With r2SCAN+rVV10, we obtain for YbCl3 in P42/mnm a volume of the unit cell of 438.4 Å³ and a number of atoms in the cell of 16.
With DFT-r2SCAN, we obtain for orthorhombic Sn6PbCe3 in Cmmm a volume of the unit cell (20 atoms) of 558.2 Å³.
Calculations on orthorhombic Ag3TeF8 in C222 with SevenNet-0 (machine-learned potential) yield a volume of the unit cell (Z = 2) of 473.9 Å³ and a volume per atom of 19.75 Å³.
Calculations on trigonal Zn3HgCd2S6 in P3m1 with PET-MAD-S 1.6+D3(BJ) (machine-learned potential) yield a volume of the unit cell of 265.3 Å³ and a number of atoms in the cell of 12.
Calculations on RbKAgRhH6 in P3m1 with DFT-PBEsol yield a volume of the unit cell (10 atoms) of 153.9 Å³ and a volume per atom of 15.39 Å³.
Calculations on tetragonal ordered KMg0.5Zn0.5F3 in P4/mmm with DFT-HSE06 yield a volume of the unit cell (10 atoms) of 132.1 Å³.
Calculations on monoclinic SnZrBr8 in P2 with r2SCAN+D3(BJ) yield a volume of the unit cell of 325.2 Å³ and a number of formula units Z of 1.
With r2SCAN+SOC, we obtain for orthorhombic RuNb in Cmmm a volume of the unit cell (8 atoms) of 126.2 Å³ and a volume per atom of 15.78 Å³.
With r2SCAN+rVV10, we obtain for orthorhombic NiZrH in Cmcm a volume of the unit cell of 136.0 Å³ and a number of formula units Z of 4.
With DFT-PBE, we obtain for monoclinic InGaO3 a volume of the unit cell of 257.5 Å³ and a number of atoms in the cell of 20.
With MACE-MPA-0 (machine-learned potential), we obtain for tetragonal Pt4Ru2Sc3Zr3 in I4/mmm a volume of the unit cell (24 atoms) of 434.0 Å³ and a volume per atom of 18.08 Å³.
Calculations on TiAl3 in I4/mmm with DFT-r2SCAN yield a volume of the unit cell of 497.9 Å³ and a number of atoms in the cell of 32.
Calculations on triclinic Na2SiTeO6 in P-1 with DFT-r2SCAN yield a volume of the unit cell of 228.0 Å³ and a number of atoms in the cell of 20.
With DFT-HSE06, we obtain for cubic Zn2AuRu in Fm-3m a volume of the unit cell (16 atoms) of 228.3 Å³.
Calculations on wurtzite AlSb in P63mc with DFT-PBEsol yield a volume of the unit cell (4 atoms) of 117.3 Å³ and a volume per atom of 29.32 Å³.
With DFT-PBEsol, we obtain for monoclinic V3Nb2Ta2N7 in C2/m a volume of the unit cell of 272.9 Å³ and a number of formula units Z of 2.
Calculations on Mo2ZnC in P-6m2 with SCAN yield a volume of the unit cell (Z = 1) of 51.58 Å³.
With DFT-HSE06, we obtain for rhombohedral GaSc3O6 in R-3 a volume of the unit cell (hexagonal axes) of 680.4 Å³, a number of formula units Z of 6 and a volume per atom of 11.34 Å³.
With DFT-PBEsol, we obtain for TaNb2Mo3 in P2/m a volume of the unit cell of 97.75 Å³, a number of atoms in the cell of 6 and a volume per atom of 16.29 Å³.
Calculations on hexagonal BN in P63/mmc with AM05 yield a volume of the unit cell of 21.31 Å³ and a number of atoms in the cell of 4.
With DFT-r2SCAN, we obtain for GaBi in P2/m a volume of the unit cell of 52.40 Å³ and a number of atoms in the cell of 2.
With r2SCAN+rVV10, we obtain for tetragonal AuYAs2 in P4/nmm a volume of the unit cell of 161.1 Å³ and a number of atoms in the cell of 8.
Calculations on orthorhombic SnPb2S3 in Amm2 with DFT-PBEsol yield a volume of the unit cell (24 atoms) of 583.5 Å³.
With DFT (LDA), we obtain for ZrNbO4 in R-3m a volume of the unit cell (hexagonal axes) of 186.1 Å³ and a number of atoms in the cell of 18.
Calculations on monoclinic GeSb2S2Te2 in Cm with DFT-r2SCAN yield a volume of the unit cell (28 atoms) of 860.6 Å³.
With BEEF-vdW, we obtain for Be3ZnSeTe3 in Pm a volume of the unit cell (8 atoms) of 186.5 Å³.
With DFT-HSE06, we obtain for cubic ZnCa in Pm-3m a volume of the unit cell of 51.12 Å³, a number of atoms in the cell of 2 and a volume per atom of 25.56 Å³.
With PBEsol+D3, we obtain for rhombohedral AlSe in R-3m a volume of the unit cell (hexagonal axes, Z = 6) of 289.7 Å³.
With DFT-r2SCAN, we obtain for tetragonal Cu8Ir in I4/mmm a volume of the unit cell of 212.7 Å³, a number of atoms in the cell of 18 and a volume per atom of 11.82 Å³.
With DFT-PBEsol, we obtain for rock-salt SrTe in Fm-3m a volume of the unit cell of 289.4 Å³, a number of formula units Z of 4 and a volume per atom of 36.17 Å³.
Calculations on tetragonal TaZr2HfO8 in P-4m2 with SevenNet-0 (machine-learned potential) yield a volume of the unit cell of 136.2 Å³ and a number of atoms in the cell of 12.
With DFT-HSE06, we obtain for tetragonal ZnAgPtPd in I4/mmm a volume of the unit cell of 243.9 Å³ and a number of formula units Z of 4.